* L12-ordered CrPt3: DFT (r2SCAN) bulk modulus 237 GPa
* BaLa2Cu6 (space group P6/mmm, #191): DFT (r2SCAN) bulk modulus 60 GPa
* Zr5Al (space group P-62m): PET-OMAD-S (machine-learned potential) bulk modulus 95 GPa
* CdMn2O4 (space group I41/amd): r2SCAN+U bulk modulus 132 GPa
* AlHf4N3 (space group P63/mmc, #194): DFT (r2SCAN) bulk modulus 205 GPa
* Ti4Mo5 (space group I4/mmm, #139): PET-MAD-S 1.6 (machine-learned potential) bulk modulus 148 GPa
* NbMo2Cr (space group F-43m, #216): DFT (r2SCAN) bulk modulus 218 GPa
* VS (space group Cmcm, #63): DFT (r2SCAN) bulk modulus 97 GPa
* Fe5Co2 (space group P-1): DFT (r2SCAN) bulk modulus 196 GPa
* YZrGe (space group I4/mmm): DFT (r2SCAN) bulk modulus 80 GPa
* La4Ir3Ga (space group Pmm2): DFT (r2SCAN) bulk modulus 78 GPa
* Ca2CrTaO6 (space group P21/c, #14): r2SCAN+U bulk modulus 185 GPa
* Co2SnP (space group Pmmn, #59): DFT (r2SCAN) bulk modulus 164 GPa
* Sr3SbBO3 (space group P63/mmc, #194): DFT (r2SCAN) bulk modulus 57 GPa
* C4H4CdCl2N6 (space group C2/c, #15): r2SCAN+rVV10 bulk modulus 18 GPa
* C14H15NO3 (space group P21, #4): r2SCAN+rVV10 bulk modulus 12 GPa
* Ba8Bi4H2O (space group I4/mmm, #139): r2SCAN+rVV10 bulk modulus 34 GPa
* Mg2BeCd3Se6 (space group P3m1, #156): PET-OMat-S (machine-learned potential) bulk modulus 47 GPa
* V3W3B4 (space group Amm2, #38): DFT (r2SCAN) bulk modulus 318 GPa
* MgAlRhO4 (space group Imma, #74): DFT (r2SCAN) bulk modulus 208 GPa
* Li3Nb3Mo4B20 (space group Immm, #71): DFT (r2SCAN) bulk modulus 265 GPa
* Bi3InSn2Se8 (space group C2/m): r2SCAN+rVV10 bulk modulus 36 GPa
* Be4Zn4S5Se3 (space group P3m1, #156): DFT (PBEsol) bulk modulus 80 GPa
* Ca2CoF6 (space group P21/c, #14): r2SCAN+U bulk modulus 39 GPa